First-principles data

TlAuCl4 (C2/c) by r2SCAN+rVV10 -> electron mass (at 3° from a) 1.7 m_e, electron mass (along b) 6.5 m_e, electron mass (at 3° from the normal to the ab plane) 30 m_e
RbCoZrS3 (P21/m) by r²SCAN -> electron mass (along b) 0.37 m_e, electron mass (at 15° from the normal to the bc plane) 1.0 m_e, electron mass (at 15° from c) 3.2 m_e